Simulation summary

RbBa2BiO (P4/mmm)
functional: HSE06
calculated band gap: 0.52 eV

NpY2Rb3Se6 (C2/m)
functional: HSE06
calculated band gap: 2.14 eV

PbSe4 (P2_1)
functional: HSE06
calculated band gap: 1.59 eV

Ba4Ge3S9Cl2 (P6_3), using the r2SCAN-rVV10 relaxed structure
functional: B3LYP
calculated band gap: 4.04 eV
experiment: band gap 2.91 eV (hexagonal)